r2SCAN meta-GGA gives CsNa5S3 in P4/nmm a total magnetic moment of 0.00 μB per formula unit.
TM gives Co3Pd in I4/mmm a total magnetic moment of 5.73 μB per formula unit.